First-principles data

* B11 TiAg (P4/nmm), Zr substituting for Ti, 1 in 16: PBEsol+DMFT largest persistent d-electron local moment in the paramagnet 0.097 Bohr magnetons, maximum instantaneous local moment of a d shell 1.672 Bohr magnetons